DFT results

r2SCAN+rVV10 predicts that La6PTe3S2 in C2/m has a hull distance of 0.0 meV per atom, a crystal binding energy relative to isolated atoms of 5.63 eV/atom, a density of states at the Fermi energy of 0.38 per eV per atom, a Sommerfeld constant without mass enhancement of 10.7 mJ/(mol K²), a D_calc of 6.11 g/cm³ and an energy of formation including the spin-orbit interaction of -2.078 eV/atom.
r2SCAN meta-GGA gives Pd9CuSb2 in P4/mmm a hull distance of 36 meV per atom, a crystal binding energy relative to isolated atoms of 4.11 eV/atom, a density of states at the Fermi energy of 0.59 per eV per atom, a Sommerfeld constant without mass enhancement of 16.8 mJ/(mol K²), a D_calc of 11.26 g/cm³ and an energy of formation including the spin-orbit interaction of -0.279 eV/atom.
r2SCAN meta-GGA predicts that MnCoGe in Ima2 has a hull distance of 0.0 meV per atom, a crystal binding energy relative to isolated atoms of 4.19 eV/atom, a density of states at the Fermi energy of 0.29 per eV per atom, a Sommerfeld constant without mass enhancement of 2.04 mJ/(mol K²) and a D_calc of 7.97 g/cm³.
r2SCAN meta-GGA gives Nb2V3Mo6 in C2/m a hull distance of 60 meV per atom, a crystal binding energy relative to isolated atoms of 5.59 eV/atom, a density of states at the Fermi energy of 0.62 per eV per atom, a Sommerfeld constant without mass enhancement of 16.2 mJ/(mol K²) and a D_calc of 8.99 g/cm³.